DFT results

When beta-Ga2O3 in C2/m is calculated with PET-OMAD-S (machine-learned potential), the unit cell volume is 211.5 Å³ and the number of formula units Z is 4.
We ran PBE on NbTiSe4 in Cmmm and found that its unit cell volume is 282.4 Å³, its number of formula units Z is 2 and its volume per atom is 23.54 Å³.
When AgPd3Sc4 in P4/mmm is calculated with r2SCAN, the conventional cell volume (Z = 1) is 146.8 Å³ and the volume per atom is 18.35 Å³.
We ran r2SCAN on Sn6As2P3S in Cmmm and found that its conventional cell volume is 543.4 Å³ and its number of atoms in the cell is 24.
When SnZrCu2 in P63/mmc is calculated with BEEF-vdW, the volume of the conventional unit cell (8 atoms) is 139.9 Å³.
When IrCaO4 in P21 is calculated with r2SCAN, the volume of the conventional unit cell (Z = 2) is 146.8 Å³.
When RuFe2Cr12 in I4/m is calculated with PBEsol, the volume of the unit cell is 336.2 Å³ and the number of atoms in the cell is 30.
When Sn2CoCe in P21/m is calculated with r2SCAN, the volume of the unit cell (8 atoms) is 186.6 Å³.
When Ni2MnCa2 in C2/m is calculated with HSE06, the volume of the unit cell (Z = 2) is 203.3 Å³.
When FeCsS2 in Immm is calculated with r2SCAN+rVV10, the unit cell volume (Z = 4) is 453.3 Å³.
We ran PBEsol on GaAu3Sr in P4/nmm and found that its cell volume (10 atoms) is 216.5 Å³.
We ran r2SCAN on Cu5Ni6Ta in P2/m and found that its unit-cell volume is 136.8 Å³, its number of atoms in the cell is 12 and its volume per atom is 11.40 Å³.
When β-GeTe is calculated with SevenNet-0 (machine-learned potential), the unit-cell volume (8 atoms) is 216.9 Å³.
When Ga6InP2Sb5 in R3m is calculated with PBEsol, the cell volume (hexagonal axes) is 1129 Å³ and the number of atoms in the cell is 42.
When NiHoSb in F-43m is calculated with revPBE+D3, the cell volume (Z = 4) is 241.2 Å³.
We ran r2SCAN+rVV10 on Bi2Zr in Pnma and found that its conventional cell volume (Z = 4) is 319.3 Å³.
When Pb4CdS5 in I4/mmm is calculated with PBEsol, the volume of the unit cell is 494.3 Å³, the number of atoms in the cell is 20 and the volume per atom is 24.72 Å³.
When Cd2HfO4 in C2/m is calculated with LDA, the unit cell volume is 180.6 Å³ and the number of formula units Z is 2.
We ran HSE06 on YLaO2F2 in R3m and found that its cell volume V (hexagonal axes) is 260.6 Å³ and its number of formula units Z is 3.
We ran r2SCAN on Y4AsO4Cl in P2/m and found that its cell volume (10 atoms) is 172.0 Å³.
When InSc7N8 in C2/m is calculated with PET-OMAD-S (machine-learned potential), the unit cell volume is 362.1 Å³ and the number of formula units Z is 2.
When Ga6InP3As4 in R3m is calculated with SevenNet-l3i5 (machine-learned potential), the cell volume (hexagonal axes) is 976.7 Å³ and the number of formula units Z is 3.
When LiGdMo2O8 in P2/c is calculated with r2SCAN, the conventional cell volume is 295.0 Å³ and the number of formula units Z is 2.
When VZrTiN3 in I4mm is calculated with PBE, the unit-cell volume (Z = 2) is 125.0 Å³.
When Ni5Al2Si in I4/mmm is calculated with r2SCAN, the unit cell volume is 177.3 Å³ and the number of atoms in the cell is 16.
We ran HSE06 on LiSbO3 in Pnna and found that its unit-cell volume is 216.2 Å³, its number of formula units Z is 4 and its volume per atom is 10.81 Å³.
We ran TM on Ta4ZrRh in P4/mmm and found that its cell volume is 107.0 Å³, its number of formula units Z is 1 and its volume per atom is 17.83 Å³.
When Ge2C3 in Imma is calculated with GFN1-xTB (tight binding), the cell volume V is 239.1 Å³, the number of formula units Z is 4 and the volume per atom is 11.95 Å³.
When SrSbO3 in R-3 is calculated with PBEsol, the unit cell volume (hexagonal axes, 30 atoms) is 428.0 Å³.
We ran PET-MAD-S 1.6 (machine-learned potential) on Ag5In in R32 and found that its unit cell volume (hexagonal axes, Z = 3) is 325.1 Å³.
We ran revPBE+D3(BJ) on Al3GaP4 in P-43m and found that its unit cell volume is 158.5 Å³ and its number of atoms in the cell is 8.
When PbSO3 in P21/m is calculated with r2SCAN+rVV10, the unit cell volume is 144.3 Å³ and the number of formula units Z is 2.